DFT results

According to MACE-MPA-0 (machine-learned potential), PtRhCu2 (Fm-3m, #225) has a lowest optical phonon at the zone centre (negative if imaginary) of 127.9 cm⁻¹. According to r2SCAN, MgPd4Sb (Cmmm, #65) has a computed band gap with spin-orbit coupling of 0.00 eV. At the HSE06 + spin-orbit coupling level, conduction-band electrons in BaYCuTe2S (Cmcm, #63) shows a Seebeck coefficient at 900 K (doping 1e+18 per cm³) of -528 μV/K, a Seebeck coefficient at 900 K (doping 1e+19 per cm³) of -335 μV/K and a Seebeck coefficient at 900 K (doping 1e+20 per cm³) of -155 μV/K. At the r²SCAN+rVV10 level, CaLa2Te3 (P-3m1, #164) shows an interband ε2 (0.5 eV) of 4.2, an interband ε2 (0.75 eV) of 16, an interband ε2 (1 eV) of 17, an interband ε2 (1.25 eV) of 5.5, an interband ε2 (1.5 eV) of 2.9 and an interband ε2 (2 eV) of 3.4. At the HSE06 + spin-orbit coupling level, hole-type charge carriers in SrNb6O16 (Amm2, #38) shows a highest power factor over relaxation time (300 K) of 7.8 ×10¹⁰ W/(m K² s), a highest power factor over relaxation time (600 K) of 16 ×10¹⁰ W/(m K² s) and a highest power factor over relaxation time (900 K) of 27 ×10¹⁰ W/(m K² s). At the r2SCAN level, LaMn2GeP (I4mm, #107) shows an electrons per atom (filled shells, Ge 4s) of 1.4, a band centre from the Fermi level (filled shells, Ge 4s) of -8.99 eV, an electrons per atom (filled shells, Ge 4p) of 3.2, a band centre from the Fermi level (filled shells, Ge 4p) of -2.90 eV, an electrons per atom (filled shells, P 3p) of 3.9 and a band centre from the Fermi level (filled shells, P 3p) of -4.12 eV. At the PET-MAD-S 1.6 (machine-learned potential) level, half-Heusler LiCdSb shows a volume of 24.8 Å³/atom. At the r2SCAN level, V3Mn4Co (P4/mmm, #123) shows a mean interband ε2 from 800 to 2500 nm of 36. According to r2SCAN, Sc4Rh2PdIn (R-3m) has an electrons per atom (filled shells, Sc 3d) of 1.8, a band centre from the Fermi level (filled shells, Sc 3d) of -2.31 eV, an electrons per atom (filled shells, Rh 4d) of 8.4, a band centre from the Fermi level (filled shells, Rh 4d) of -2.59 eV, an electrons per atom (filled shells, Pd 4d) of 9.3 and a band centre from the Fermi level (filled shells, Pd 4d) of -3.86 eV. According to r2SCAN, Cu2CdSiSe3S (Cm, #8) (evaluated at temperature T = 300 K) has a lattice thermal conductivity within one 100 nm grain (a) of 1.7 W/(m K), a lattice thermal conductivity within one 100 nm grain (b) of 1.6 W/(m K) and a lattice thermal conductivity within one 100 nm grain (c) of 1.4 W/(m K). According to r²SCAN+rVV10, Ba3Cu2As4 (C2/m, #12) has a volume of 26.2 Å³/atom. At the r2SCAN level, NiPtAl2 (P4/mmm, #123) shows a states at the Fermi level of 0.36 per eV per atom. At the r2SCAN level, VMoC (P31m, #157) shows a formation energy of -0.41 eV/atom. According to r2SCAN, MgPd8Pt2 (C2/m) has a site moments (Pt) of 0.16 μB. At the r2SCAN level, SrPa(BO3)2 (R-3, #148) shows a magnetic moment of 0.10 μB/atom. According to r2SCAN, Zr3GaN (Cmcm, #63) has a nearest neighbours (Zr–N) of 2.27 Å and a nearest neighbours (Zr–Ga) of 2.81 Å. According to PBEsol with the coupling to phonons, Y2PaRu2 (C2/c, #15) has a Sommerfeld coefficient γ of 39.64 mJ/(mol K²). According to r2SCAN, YFeSi (Pnma) has a density of 5.810 g/cm³, a mean distance to the nearest neighbour of 2.502 Å, a lattice constant a of 6.913 Å, a lattice constant b of 4.213 Å, a lattice constant c of 6.785 Å and a mean distance from the Y site to its 16 nearest neighbours of 3.113 Å. At the r2SCAN level, the HfAuGa (10-11) surface (P-6m2, #187) (outermost layer a half-occupied layer of Au, subsurface Ga and, on the other side, outermost layer a half-occupied layer of Au, subsurface Hf) shows a mean surface energy of 1.80 J/m² and a mean tensile surface stress averaged over directions of 1.0 N/m. According to HSE06, Si on V's site in SrSnV2O8 (C2/c) (remark: further charges may be stable) has a transition level above valence band (0/-1) of 1.65 eV and a transition level below conduction band (0/-1) of 3.20 eV. At the r²SCAN+U level, MgNiP2O7 (P-1, #2) shows a shear modulus of 43.8 GPa, a Young's modulus of 107 GPa, a Poisson ratio of 0.23, a density of 3.55 g/cm³, a hydrostatic bulk modulus of 38.4 GPa and a universal anisotropy index of 6.1. According to HSE06, the ordered Cd0.4Zn0.6S0.6Se0.4 (100) surface (Imm2, #44) (4.0 Å thick film) has a computed smallest direct gap of 3.219 eV. According to r2SCAN, CoNi9Zn2 (P4/mmm, #123) has a states at the Fermi level of 0.62 per eV per atom. At the r2SCAN level, the β-zinc diphosphide (110) surface (outermost layer 2 Zn, subsurface ZnP, from the bulk band edges) shows a surface electron affinity of 3.60 eV. At the r2SCAN level, Mg2CuScS4 (I-42m, #121) shows a volume of 21.8 Å³/atom. According to r2SCAN, TiNiRhGa (F-43m) has a computed band gap of 0.00 eV. According to r²SCAN with HSE06 band edges, Zn-site Li in Cd2ZnS3 (Imm2, #44) has a transition level above valence band (+1/0) of 0.20 eV, a transition level below conduction band (+1/0) of 2.16 eV, a transition level above valence band (0/-1) of 0.26 eV and a transition level below conduction band (0/-1) of 2.11 eV. According to r2SCAN, Ni6GaAl2 (P-3m1, #164) has a plasma frequency of 4.55 eV, a rms Fermi velocity of 3.74 ×10⁵ m/s, a resistivity times mean free path of 9.80 ×10⁻¹⁶ Ω m², a lowest plasma frequency of 4.38 eV, a highest plasma frequency of 4.63 eV and a resistivity times mean free path along best axis of 9.05 ×10⁻¹⁶ Ω m². According to r²SCAN + spin-orbit coupling, hole-type charge carriers in AgTaF6 (silver hexafluorotantalate) (P-31c, #163) (remark: The holes are so heavy that they may hop rather than move in bands, which the calculation assumes) has a Seebeck coefficient at 900 K (doping 1e+18 per cm³) of 873 μV/K, a Seebeck coefficient at 900 K (doping 1e+19 per cm³) of 674 μV/K, a Seebeck coefficient at 900 K (doping 1e+20 per cm³) of 476 μV/K and a Seebeck coefficient at 900 K (doping 1e+21 per cm³) of 276 μV/K. At the r2SCAN level, Pd2Pt4Au (C2/m, #12) shows an interband ε2 (3 eV) of 9.9 and an interband ε2 (5 eV) of 4.6. According to r²SCAN+U, AgCuFeO4 (C2/m, #12) has a mean Bader basin volume (Ag) of 17.4 Å³, a mean Bader basin volume (Cu) of 9.6 Å³, a mean Bader basin volume (Fe) of 7.3 Å³ and a mean Bader basin volume (O) of 11.9 Å³. According to r2SCAN, the Ag2AuGe2Si3P6 (10-1) surface (Cm, #8) (remark: may be polar) has a surface energy of 1.01 J/m2.